DFT results

Q: What does PBEsol give for Zr<sub>5</sub>Ge<sub>3</sub> (space group P6<sub>3</sub>/mcm)?
A: The conventional cell volume (Z = 2) is 309.1 Å³.

Task: estimate the r2SCAN result for CrB-type YSi (space group Cmcm).
Answer: volume of the conventional unit cell 173.8 Å³ and number of atoms in the cell 8

Task: estimate the LDA result for Ca<sub>2</sub>Se<sub>3</sub> (space group I4<sub>1</sub>md).
Answer: unit cell volume 454.0 Å³ and number of formula units Z 4

Q: What does r2SCAN give for Cd<sub>2</sub>Mg<sub>2</sub>SSe<sub>2</sub>Te (space group Amm2)?
A: The cell volume V is 451.7 Å³ and the number of formula units Z is 2.

Q: What does rigid-ion Morse (force field) give for BaCaZn4O6 (space group C2/m)?
A: The volume of the unit cell (24 atoms) is 292.1 Å³.

Q: What does r2SCAN give for Zn<sub>6</sub>HgS<sub>7</sub> (space group R3m)?
A: The cell volume V (hexagonal axes, 42 atoms) is 856.1 Å³ and the volume per atom is 20.38 Å³.

Q: What does PBEsol give for CoTi (space group Pm-3m) (remark: doubtful)?
A: The unit-cell volume is 25.20 Å³, the number of atoms in the cell is 2 and the volume per atom is 12.60 Å³.

Task: estimate the PBE result for molybdenum.
Answer: volume of the conventional unit cell (2 atoms) 31.52 Å³

Task: estimate the r2SCAN result for LiGdAg3Ir3(SO4)8 (space group C2).
Answer: unit-cell volume 1185 Å³, number of formula units Z 2 and volume per atom 12.34 Å³

Q: What does r2SCAN give for CeSrH<sub>4</sub> (space group P4/mmm)?
A: The unit cell volume (Z = 1) is 92.10 Å³.

Q: What does PET-OMat-S (machine-learned potential) give for Ni<sub>4</sub>CoW<sub>3</sub> (space group P4/mmm)?
A: The cell volume V (8 atoms) is 102.5 Å³ and the volume per atom is 12.81 Å³.

Q: What does r2SCAN give for Rh2Ge (space group P63/mmc)?
A: The conventional cell volume (6 atoms) is 83.64 Å³.

Q: What does SevenNet-l3i5 (machine-learned potential) give for Gd<sub>2</sub>CN<sub>2</sub>O<sub>2</sub> (space group P-3m1)?
A: The unit cell volume (Z = 1) is 103.8 Å³.

Q: What does r2SCAN give for SrPd2Ge2 (space group I4/mmm)?
A: The unit-cell volume (Z = 2) is 198.8 Å³ and the volume per atom is 19.88 Å³.

Q: What does r2SCAN+D3(BJ) give for HfTiS2Se2 (space group P1)?
A: The unit cell volume is 133.1 Å³ and the number of formula units Z is 1.

Task: estimate the PBE+D3(BJ) result for As4P3Br3 (space group Cm).
Answer: conventional cell volume (Z = 2) 499.1 Å³ and volume per atom 24.95 Å³

Task: estimate the PBE+U result for NiK<sub>2</sub>P<sub>2</sub>O<sub>7</sub> (space group P2<sub>1</sub>2<sub>1</sub>2).
Answer: unit cell volume (Z = 2) 366.7 Å³

Task: estimate the r2SCAN result for Al<sub>2</sub>In<sub>2</sub>PSbAs<sub>2</sub> (space group Cmm2).
Answer: unit cell volume (16 atoms) 422.1 Å³

Q: What does SevenNet-0 (machine-learned potential) give for RhCo<sub>3</sub>Y<sub>2</sub>B<sub>4</sub>C<sub>2</sub> (space group C222)?
A: The unit cell volume is 269.2 Å³, the number of formula units Z is 2 and the volume per atom is 11.22 Å³.

Q: What does PBE+D3(BJ) give for ZrSnGe<sub>2</sub>S<sub>8</sub> (space group Pmm2)?
A: The cell volume is 256.1 Å³ and the number of atoms in the cell is 12.

Q: What does LDA give for HfZrS4 (space group P4/nbm)?
A: The unit cell volume (12 atoms) is 234.3 Å³ and the volume per atom is 19.52 Å³.

Q: What does MACE-MPA-0 (machine-learned potential) give for CoMo<sub>2</sub>B<sub>2</sub> (space group Immm)?
A: The cell volume V is 103.0 Å³ and the number of atoms in the cell is 10.

Q: What does r2SCAN give for Sn<sub>2</sub>IrBaGe (space group I4mm)?
A: The unit cell volume is 248.9 Å³ and the number of atoms in the cell is 10.

Task: estimate the PBE+D3(BJ) result for SnHf<sub>3</sub>Se<sub>8</sub> (space group P-3m1).
Answer: unit-cell volume 297.6 Å³ and number of formula units Z 1

Q: What does SCAN+rVV10 give for TaLaN<sub>2</sub>Se (space group P4mm)?
A: The volume of the conventional unit cell is 93.79 Å³ and the number of atoms in the cell is 5.

Q: What does r2SCAN give for W4CuAgAl6 (space group C2/m)?
A: The conventional cell volume (Z = 2) is 356.9 Å³.

Task: estimate the r2SCAN result for Al<sub>2</sub>Ni<sub>4</sub>Ti<sub>3</sub> (space group P-3m1).
Answer: volume of the conventional unit cell 116.5 Å³, number of formula units Z 1 and volume per atom 12.95 Å³

Q: What does PBE give for CoMnTl<sub>2</sub>Br<sub>6</sub> (space group P-3m1)?
A: The unit cell volume (Z = 1) is 305.1 Å³.

Q: What does HSEsol give for PdAg<sub>2</sub>Br<sub>6</sub> (space group C2/m)?
A: The conventional cell volume (18 atoms) is 515.3 Å³.

Q: What does r2SCAN give for Sc2CrMoN5 (space group P63/mmc)?
A: The unit cell volume (Z = 2) is 193.7 Å³.

Q: What does SevenNet-0 (machine-learned potential) give for SiC2 (space group P-3m1)?
A: The cell volume (Z = 2) is 54.17 Å³.

Q: What does HISS give for MgCa3O4 (space group P-43m)?
A: The volume of the conventional unit cell (Z = 1) is 127.9 Å³.